compound; space group; system; method; remark; result
monoclinic In4TeSe2S; Cm; -4.5% biaxial strain in the (100) plane, other dimensions held; r2SCAN+D3(BJ); without LO-TO splitting; maximum zone-center phonon frequency (no LO-TO splitting) 297 cm^-1
trigonal PbGd2Br2; P-3m1; -; r2SCAN+rVV10; -; "convex hull distance ΔE_hull 43 meV/atom; E_coh 4.37 eV atom⁻¹; density 7.05 g/cm³; ΔEf with SOC -1.458 eV atom⁻¹"
tetragonal ZnGaAlSe4; I-4; -; DFT (r2SCAN); -; "band gap pressure coefficient 70.1 meV/GPa; computed band gap volume deformation potential -3.23 eV; computed direct band gap deformation potential ∂Eg,dir/∂ln V -3.23 eV; incompressibility K 46.0 GPa"
orthorhombic ThCoGa4; Cmcm; -; DFT (r2SCAN); -; "⟨q_Bader⟩(Th) 1.62 e; ⟨q_Bader⟩(Co) -0.71 e; ⟨q_Bader⟩(Ga) -0.23 e"
monoclinic Cu2CdSnSeS3; Cm; -; r2SCANh; -; computed VBM–CBM gap 0.9 eV
orthorhombic KYCdSe3; Cmcm; -; r2SCAN+rVV10; -; energy separation ΔE to the next valence band 0.00 eV
monoclinic Fe3CoPt6; P21/m; -; DFT (r2SCAN); -; "Bader volume averaged over Fe sites 9.8 Å³; Bader volume averaged over Co sites 10.2 Å³; Bader volume averaged over Pt sites 17.0 Å³"
LiIr2Sn2; Pmmn; -; revTPSS; doubtful: it includes the strain energy of another functional's geometry; heat of formation -0.2 eV atom⁻¹
orthorhombic Th3VN6; Cmc21; -; DFT (r2SCAN); -; total spin moment M_spin with spin–orbit coupling (SOC) 0.93 μB per formula unit
monoclinic SbTeSe3; P21/m; -; r2SCAN+rVV10; -; "density 5.76 g/cm³; formation energy with respect to competing phases 66 meV/atom; E_coh 2.77 eV atom⁻¹; Fermi-level density of states 0.41 per eV per atom"
tetragonal Hf4Co3Ru; I4/mmm; -; DFT (r2SCAN); -; "main component Vzz of the EFG tensor at Hf 2.99 ×10²¹ V/m²; quadrupole asymmetry parameter for hafnium 0.96; size of the Hf NMR quadrupolar coupling CQ 244 MHz; max. NQR freq. (Hf) 47.0 MHz; main component Vzz of the EFG tensor at Ru -0.79 ×10²¹ V/m²; quadrupole asymmetry parameter for ruthenium 0.00"
hexagonal Au2HgGa2; P63/mmc; -; Meep, on r2SCAN; -; "photomask dense-line image contrast 94.8 %; best focus (BF) difference between two pitches on the photomask 15.0 nm"
RhPtNi2Cu4; Fmm2; -; DFT (PBEsol); -; heat of formation 0.0 eV atom⁻¹
InVF3; Pm-3m; -; r2SCAN+U; -; "stiffness coefficient c11 153 GPa; stiffness coefficient c12 42.2 GPa; stiffness coefficient c44 18.5 GPa"
hexagonal Zr6PtSb2; P-62m; +3.6% biaxial strain in the (11-20) plane; hybrid DFT (HSE06); -; minimum optical phonon frequency ω_min at the Γ point (imaginary modes negative) 91.57 cm^-1
tetragonal Ca2CuNSe; P4/mmm; -; DFT (r2SCAN); -; "Fröhlich polaron constant α of conduction electrons 1.07; polaron binding energy E_pol (electron) 40 meV; m*_pol (electron) 0.48 m_e; hole polaron coupling constant (Froehlich alpha) 1.64; polaron binding energy for holes 63 meV; polaronic hole mass 1.4 m_e"
tetragonal Ni15Zn4As; P4/mmm; -; DFT (r2SCAN); -; "shear elastic modulus 81 GPa; elastic modulus 214 GPa"
monoclinic Y2Rh2Al3; C2/m; -; DFT (r2SCAN); -; "volume-normalized absorption cross section of a small nanosphere in water (400–700 nm) 20 μm²/μm³; volume-normalized absorption cross section of a small nanosphere in water (700–1350 nm) 5.9 μm²/μm³"
orthorhombic Y3AlO6; Cmc21; electrons in the conduction band; HSE06 + SOC; -; "thermopower at 900 K for a doping level of 1e+18 cm⁻³ -661 μV/K; thermopower at 900 K for a doping level of 1e+19 cm⁻³ -464 μV/K; thermopower at 900 K for a doping level of 1e+20 cm⁻³ -279 μV/K; thermopower at 900 K for a doping level of 1e+21 cm⁻³ -136 μV/K"
β-sodium aluminate; -; electrons in the conduction band; r2SCAN + SOC; -; "maximum S²σ/τ at 300 K 2.8 ×10¹⁰ W/(m K² s); maximum S²σ/τ at 600 K 7.7 ×10¹⁰ W/(m K² s); maximum S²σ/τ at 900 K 14 ×10¹⁰ W/(m K² s)"
Ti2PtSi2; C2/m; -; DFT (r2SCAN); -; "occupation n_3d per Ti atom 3.0; mean energy of the filled titanium 3d states measured from the Fermi level -1.85 eV; occupation n_5d per Pt atom 9.0; mean energy of the filled platinum 5d states measured from the Fermi level -4.81 eV; occupation n_3p per Si atom 3.1; mean energy of the filled silicon 3p states measured from the Fermi level -4.11 eV"
HfNi2Si2/diamond(100) Schottky junction; -; -; DFT (r2SCAN); -; γ_int 3.87 J m⁻²
Gd2Ti2O5S2; I4/mmm; -; DFT (r2SCAN); -; volume per atom 15 Å^3/atom
orthorhombic MgZn2O3; Imm2; Zn vacancy; hybrid DFT (HSE06); further charges may be stable; "(0/−) level relative to the valence band maximum 0.60 eV; (0/−) level's depth below the conduction band minimum 2.61 eV"